Calculated properties

Q: What does rVV10 give for a sheet of MgPt3O8 (R-3m) (2 layers)?
A: The cleavage energy is 0.49 J/m^2.

Task: estimate the PET-MAD-S 1.6+D3(BJ) (machine-learned potential) result for a sheet of In5GaTeSe5 (Cm) (2 layers).
Answer: cleavage energy 0.29 J/m^2

Task: estimate the r2SCAN+D3(BJ) result for a nanosheet of GeSbTe (Pnna, No. 52) (2-layer).
Answer: cleavage energy 0.33 J/m^2

Task: estimate the rev-vdW-DF2 result for a nanosheet of Pb2CdI6 (P-31m, No. 162) (layer count 1).
Answer: cleavage energy 0.17 J/m^2

Task: estimate the rVV10 result for a sheet of NiSe2 (P-3m1) (3 layers).
Answer: cleavage energy 0.74 J/m^2

Q: What does HSE06+D3 give for a sheet of Bi2S2Te (R-3m) (1 layer)?
A: The cleavage energy is 0.23 J/m^2.

Q: What does rev-vdW-DF2 give for a nanosheet of ZrP2O6F2 (P-3m1, No. 164) (2-layer)?
A: The cleavage energy is 0.22 J/m^2.

Q: What does r2SCAN+D3(BJ) give for a nanosheet of SnP2O6F2 (P-3, No. 147) (layer count 1)?
A: The cleavage energy is 0.20 J/m^2.